CaCuHoS3 (Cmcm) by r2SCAN (remark: 4f levels left out) -> energy above hull 0.0 meV/atom, density 4.95 g/cm³
Hg2STe (P1), +3.6% uniaxial deformation along [100], cell otherwise fixed by HSE06 -> theoretical smallest direct gap 1.511 eV
Pb3ZnS3Te (R3m) by r2SCAN -> lowest optical phonon at the zone centre (negative if imaginary) 32.39 cm⁻¹
Pb2Ta (Fddd) by PBEsol -> volume 23.6 Å³/atom